First-principles data

V substituting for Mo in Mo2CSi (P-6m2) (1 in 18) was studied in vdW-DF3-opt2, where its average DOS within approximately ±0.4 eV of the Fermi level equals 0.541 states/eV per atom.
β-Ti3Au (Pm-3n) was studied in HSE12, where its average DOS within approximately ±0.4 eV of the Fermi level equals 0.547 states/eV per atom.
Fe substituting for Ru in Ru2Ni3PtAl6 (P4/mmm) (1 in 8) was studied in HSE06, where its average DOS within approximately ±0.4 eV of the Fermi level equals 0.242 states/eV per atom.
Within HSEsol, the point defect Ir_Ge in Ti5Ge3 (P63/mcm, #193) (substitution level 1/12) is found to have an average DOS within approximately ±0.4 eV of the Fermi level of 0.467 states/eV per atom.
Within TPSS, Ag3AlB8 (P6/mmm, #191) is found to have an average DOS within approximately ±0.4 eV of the Fermi level of 0.229 states/eV per atom.
Within r2SCAN, the point defect Vac_Ti (q = 0) in Ti2Ta5 (I4/mmm, #139) (supercell size: 35 atoms) is found to have an average DOS within approximately ±0.4 eV of the Fermi level of 1.190 states/eV per atom.
The point defect Zr_Co (q = 0) in Zr4CoCu3 (Pmm2, #25) (supercell size: 32 atoms) was studied in r2SCAN, where its average DOS within approximately ±0.4 eV of the Fermi level equals 0.968 states/eV per atom.
Within r²SCAN+rVV10, the point defect As_Ti in TiSi2 (P3212, #153) (substitution level 1/9) is found to have an average DOS within approximately ±0.4 eV of the Fermi level of 0.384 states/eV per atom.